{"formula": "Y2IrCu", "sg": "P4/mmm", "xc": "r²SCAN", "free-carrier plasma frequency [eV]": 5.29, "square root of the mean-square Fermi velocity [×10⁵ m/s]": 6.02, "figure of merit ρ_0λ [×10⁻¹⁶ Ω m²]": 11.0, "minimum plasma energy ħω_p [eV]": 5.08, "max. plasma freq. [eV]": 5.40, "resistivity–mean free path product along the best axis [×10⁻¹⁶ Ω m²]": 10.9}
{"formula": "MgPdPt6", "sg": "P4/mmm", "xc": "r²SCAN", "free-carrier plasma frequency [eV]": 5.27, "square root of the mean-square Fermi velocity [×10⁵ m/s]": 3.87, "figure of merit ρ_0λ [×10⁻¹⁶ Ω m²]": 7.92, "minimum plasma energy ħω_p [eV]": 4.83, "max. plasma freq. [eV]": 5.48, "resistivity–mean free path product along the best axis [×10⁻¹⁶ Ω m²]": 7.69}
{"formula": "SrRhZnGe2", "sg": "I-4m2", "xc": "r²SCAN", "free-carrier plasma frequency [eV]": 4.69, "square root of the mean-square Fermi velocity [×10⁵ m/s]": 5.60, "figure of merit ρ_0λ [×10⁻¹⁶ Ω m²]": 13.2, "minimum plasma energy ħω_p [eV]": 4.62, "max. plasma freq. [eV]": 4.72, "resistivity–mean free path product along the best axis [×10⁻¹⁶ Ω m²]": 12.2}
{"formula": "GdAu2Zn3", "sg": "P6/mmm", "xc": "r²SCAN", "free-carrier plasma frequency [eV]": 5.21, "square root of the mean-square Fermi velocity [×10⁵ m/s]": 6.79, "figure of merit ρ_0λ [×10⁻¹⁶ Ω m²]": 14.2, "minimum plasma energy ħω_p [eV]": 4.60, "max. plasma freq. [eV]": 6.26, "resistivity–mean free path product along the best axis [×10⁻¹⁶ Ω m²]": 11.1}
{"formula": "WNi6Au", "sg": "P4/mmm", "xc": "r²SCAN", "free-carrier plasma frequency [eV]": 2.96, "square root of the mean-square Fermi velocity [×10⁵ m/s]": 3.34, "figure of merit ρ_0λ [×10⁻¹⁶ Ω m²]": 20.2, "minimum plasma energy ħω_p [eV]": 1.65, "max. plasma freq. [eV]": 3.43, "resistivity–mean free path product along the best axis [×10⁻¹⁶ Ω m²]": 15.5}
{"formula": "Mn3OF5", "sg": "P-1", "xc": "r²SCAN+U", "free-carrier plasma frequency [eV]": 1.01, "square root of the mean-square Fermi velocity [×10⁵ m/s]": 1.77, "figure of merit ρ_0λ [×10⁻¹⁶ Ω m²]": 89.7, "minimum plasma energy ħω_p [eV]": 0.66, "max. plasma freq. [eV]": 1.32, "resistivity–mean free path product along the best axis [×10⁻¹⁶ Ω m²]": 56.4}
{"formula": "RbV2Br6", "sg": "C2/m", "xc": "r²SCAN+U+rVV10", "free-carrier plasma frequency [eV]": 0.37, "square root of the mean-square Fermi velocity [×10⁵ m/s]": 0.75, "figure of merit ρ_0λ [×10⁻¹⁶ Ω m²]": 310, "minimum plasma energy ħω_p [eV]": 0.09, "max. plasma freq. [eV]": 0.53, "resistivity–mean free path product along the best axis [×10⁻¹⁶ Ω m²]": 150}
{"formula": "La3B2N4", "sg": "Immm", "xc": "r²SCAN", "free-carrier plasma frequency [eV]": 2.45, "square root of the mean-square Fermi velocity [×10⁵ m/s]": 5.28, "figure of merit ρ_0λ [×10⁻¹⁶ Ω m²]": 45.0, "minimum plasma energy ħω_p [eV]": 1.82, "max. plasma freq. [eV]": 2.94, "resistivity–mean free path product along the best axis [×10⁻¹⁶ Ω m²]": 32.5}